First-principles data

| crystal | symmetry | case | method | remark | result |
|---|---|---|---|---|---|
| TiNi₂Pt | #123 | (001) plane strained biaxially by -1.5% | r2SCAN meta-GGA | - | mean Fermi velocity 3.043 10⁵ m/s; energy relative to the unstrained cell 7.056 meV/atom; mean in-plane stress, positive in tension -5.811 GPa |
| RhPtZnSn | #47 | - | r2SCAN+D3(BJ)-ATM | doubtful | mean Fermi velocity 9.182 10⁵ m/s |
| LuLaC₂ | #166 | - | DFT-LDA | doubtful | mean Fermi velocity 2.839 10⁵ m/s |